TiAl(101)–Hf-terminated SrHfO3(010) interface by r²SCAN+rVV10 (remark: this method failed a lab check: a work of adhesion's change between two substrates) -> work of separation 1.56 J/m², work of adhesion (at most twice the metal's surface energy) 1.56 J/m², contact angle 104 degrees